Calculated properties

1. Rb2Fe2US4 (space group C2/m): r²SCAN cell volume per atom 23.6 Å³/atom
2. orthorhombic Ni2PdP (space group Cmcm): r²SCAN magnetization M 0.00 Bohr magnetons per atom
3. rhombohedral AgCu3Cr8Se16 (space group R3m): r²SCAN avg. Bader vol. (Ag) 21.4 Å³, avg. Bader vol. (Cu) 15.0 Å³, avg. Bader vol. (Cr) 10.6 Å³, avg. Bader vol. (Se) 26.2 Å³
4. monoclinic RbSrTaS4 (space group P2_1/m): r2SCAN+rVV10 energy above hull (E_hull) 0.0 meV per atom, cohesive energy 5.02 eV atom⁻¹, calculated density 3.90 g/cm^3, ΔHf (incl. SOC) -1.675 eV atom⁻¹
5. corundum-type Mg4Ta2O9, ε_biax = -2% in the (11-20) plane: SevenNet-l3i5 (machine-learned potential) strain energy per atom 7.532 meV per atom, average in-plane normal stress (+ tensile, − compressive) -5.536 GPa
6. monoclinic ordered Cd0.5Zn0.5Te (space group Cm), Te-site vacancy, crystallographic site 2a located at 0.31, 0, 0.32: r2SCAN+rVV10 with HSE06 band edges (remark: further charges may be stable) 0–0 transition energy for hole capture starting from charge state +1 1.11 eV, mean energy of the phonons coupled to hole capture by a centre of charge +1 9 meV, ΔEb (classical, nonradiative hole capture, q = +1) 0.01 eV
7. tetragonal ErAu4 (space group I4/m): r²SCAN elastic constant C11 157 GPa, elastic constant C12 119 GPa, elastic constant C13 119 GPa, elastic constant C33 159 GPa, elastic constant C44 52.0 GPa, elastic constant C66 43.9 GPa
8. Y5Os2Si (space group I4/mcm): r²SCAN magnetization M 0.00 Bohr magnetons per atom